Calculated properties

At the r2SCAN+rVV10 shifted to the HSE06 gap level, ZrFr2Br6 [Fm-3m] shows a direct optical absorption onset E_onset at 10 μm⁻¹ of 4.18 eV, a direct absorption coefficient at 589 nm of 0.00 per μm and an ideal solar cell efficiency for a 0.5 μm thick absorber with direct absorption only of 0.0 %.
At the r2SCAN+U shifted to the HSE06 gap level, V2O4(OH) [C2/m] shows a direct optical absorption onset E_onset at 10 μm⁻¹ of 2.09 eV and an ideal solar cell efficiency for a 0.5 μm thick absorber with direct absorption only of 23.8 %.
At the r2SCAN+U+rVV10 shifted to the HSE06 gap level, TiNa6I8 [R-3m] shows a direct optical absorption onset E_onset at 10 μm⁻¹ of 5.16 eV, a direct absorption coefficient at 589 nm of 0.00 per μm and an ideal solar cell efficiency for a 0.5 μm thick absorber with direct absorption only of 0.6 %.
According to r2SCAN+U shifted to the HSE06 gap, Cr2Fe3Si3O12 [Cc] has a direct optical absorption onset E_onset at 10 μm⁻¹ of 5.65 eV, a direct absorption coefficient at 589 nm of 0.00 per μm and an ideal solar cell efficiency for a 0.5 μm thick absorber with direct absorption only of 0.1 %.